First-principles data

FePdB2 [Pmn21]
functional: GGA-PBE
volume of the conventional unit cell (8 atoms): 72.91 Å³
volume per atom: 9.113 Å³

TiReGe [P-62m]
functional: r²SCAN
cell volume V (Z = 3): 134.8 Å³

AgBiSiSe4 [I-4]
functional: WC
volume of the conventional unit cell (14 atoms): 369.2 Å³

CdCl2-type NiCl2 [R-3m]
functional: rev-vdW-DF2
unit cell volume (hexagonal axes): 174.7 Å³
number of atoms in the cell: 9

La4Pd3PtSi4 [C2]
functional: r²SCAN
volume of the conventional unit cell (24 atoms): 536.5 Å³

Sc2InB2N5 [R-3m]
functional: PET-OMat-S (machine-learned potential)
unit cell volume (hexagonal axes): 282.3 Å³
number of formula units Z: 3

SiS2 [I4/mcm]
functional: r²SCAN+D3
cell volume V: 313.3 Å³
number of atoms in the cell: 12

La2MgSi2 [P4/mbm]
functional: r²SCAN
volume of the conventional unit cell: 255.3 Å³
number of atoms in the cell: 10
volume per atom: 25.53 Å³

LaAuSb [Cm]
functional: r²SCAN+rVV10
unit cell volume (12 atoms): 325.2 Å³

Zr2PdAu3 [P4mm]
functional: GGA-PBEsol
unit cell volume (Z = 1): 107.2 Å³
volume per atom: 17.87 Å³

olivine FePO4 [Pnma]
functional: GGA-PBEsol
remark: not the ground state
unit cell volume: 264.0 Å³
number of formula units Z: 4

NbOBr2 [P-1]
functional: r²SCAN+rVV10
conventional cell volume: 182.6 Å³
number of atoms in the cell: 8
volume per atom: 22.83 Å³

Ba2Sb2O5 [P21/m]
functional: r²SCAN
unit cell volume (18 atoms): 380.0 Å³

Fe11Ti(PO4)8 [P-1]
functional: r²SCAN+U
unit cell volume (Z = 1): 605.8 Å³

TiMoSi2 [Pmm2]
functional: GGA-PBEsol
unit cell volume: 57.13 Å³
number of atoms in the cell: 4

HgBe4SSe4 [Imm2]
functional: GGA-PBEsol
unit cell volume (20 atoms): 366.0 Å³